## GdSi2 in I41/amd, tetragonal
r2SCAN meta-GGA results
average volume per atom: 19.4 Å³/atom